Computed values

TaAs (P-6m2)
functional: PET-OMat-S (machine-learned potential)
unit cell volume: 35.25 Å³
number of atoms in the cell: 2

BaAgBi (P4/nmm)
functional: SevenNet-0 (machine-learned potential)
unit cell volume: 203.9 Å³
number of atoms in the cell: 6

rock-salt InN
functional: WC
unit cell volume: 100.3 Å³
number of formula units Z: 4

CeNi$_{2}$Cu$_{3}$ (P6/mmm)
functional: GGA-PBEsol
unit cell volume (6 atoms): 82.98 Å³

Pr$_{4}$AsS$_{3}$ (Pm-3m)
functional: r²SCAN
unit cell volume (8 atoms): 203.7 Å³

Nb$_{2}$PtSi$_{2}$ (Immm)
functional: HSE
unit cell volume: 151.4 Å³
number of formula units Z: 2

Cu2HgSnS2Se2 (Fmm2)
functional: GGA-PBEsol
unit cell volume (32 atoms): 717.5 Å³

Ni$_{3}$CdN (Pm-3m)
functional: GGA-PBE
unit cell volume: 57.35 Å³
number of atoms in the cell: 5

Mo2Co (I4/mcm)
functional: GGA-PBEsol
unit cell volume (12 atoms): 163.4 Å³

A7 Sb
functional: optB88-vdW
unit cell volume (hexagonal axes, 6 atoms): 192.4 Å³

LaPoF (P6$_{3}$/mmc)
functional: r²SCAN
unit cell volume (Z = 2): 152.8 Å³

Pt$_{4}$Cu$_{4}$Zn (I4/mmm)
functional: r²SCAN
unit cell volume (18 atoms): 244.6 Å³
volume per atom: 13.59 Å³

AsSO$_{4}$F$_{3}$ (P2$_{1}$2$_{1}$2$_{1}$)
functional: HSE06+D3
unit cell volume (Z = 4): 453.6 Å³

K$_{2}$VAsO$_{5}$ (Pm)
functional: r²SCAN
unit cell volume (36 atoms): 634.3 Å³

MnTiSb$_{2}$ (P-3m1)
functional: HSE12
unit cell volume (4 atoms): 89.64 Å³

Ti$_{3}$Zn$_{2}$Ga (P4/mmm)
functional: r2SCAN+SOC
unit cell volume (6 atoms): 91.52 Å³

PbMg$_{2}$CdZn$_{2}$Se$_{6}$ (Cm)
functional: PET-OMat-S (machine-learned potential)
unit cell volume (24 atoms): 654.4 Å³

LiTi$_{2}$V$_{2}$O$_{6}$ (C2/m)
functional: HSE
unit cell volume: 216.9 Å³
number of atoms in the cell: 22

RbNaSe (Cmcm)
functional: WC
unit cell volume: 397.8 Å³
number of atoms in the cell: 12

SiGe (I2$_{1}$3)
functional: GFN1-xTB (tight binding)
unit cell volume (16 atoms): 339.8 Å³

tetragonal zircon BiVO$_{4}$ (I4$_{1}$/amd)
functional: r²SCAN
unit cell volume (Z = 4): 343.9 Å³

CaCo2O4 (I41/a)
functional: r2SCAN+U
unit cell volume (28 atoms): 309.4 Å³

Hf$_{2}$Sb (I4/mmm)
functional: r²SCAN
unit cell volume (6 atoms): 130.1 Å³

La$_{2}$Se$_{3}$S (Imm2)
functional: MACE-MPA-0+D3(BJ) (machine-learned potential)
unit cell volume: 332.0 Å³
number of atoms in the cell: 12
volume per atom: 27.67 Å³

ZrSeTe (P3m1)
functional: LDA
unit cell volume (Z = 1): 78.82 Å³
volume per atom: 26.27 Å³

Mg2GeO4 (Fd-3m)
functional: rigid-ion Morse (force field)
unit cell volume (56 atoms): 580.6 Å³
volume per atom: 10.37 Å³

Al$_{2}$Hf$_{5}$N$_{3}$ (R-3m)
functional: r2SCAN+rVV10
unit cell volume (hexagonal axes): 440.7 Å³
number of atoms in the cell: 30

Mg3Rh3Ge (R-3m)
functional: AM05
unit cell volume (hexagonal axes): 337.1 Å³
number of atoms in the cell: 21
volume per atom: 16.05 Å³

Zr$_{3}$TiSb$_{2}$ (P-4m2)
functional: GGA-PBEsol
unit cell volume: 125.6 Å³
number of formula units Z: 1
volume per atom: 20.94 Å³

YNbB$_{4}$ (Pmmm)
functional: r²SCAN
unit cell volume (6 atoms): 62.76 Å³

La$_{2}$ZnGe$_{6}$ (Cmce)
functional: r²SCAN
unit cell volume: 1575 Å³
number of atoms in the cell: 72

Rb$_{2}$CrVF$_{6}$ (I4/mmm)
functional: r2SCAN+U
unit cell volume: 300.0 Å³
number of atoms in the cell: 20
volume per atom: 15.00 Å³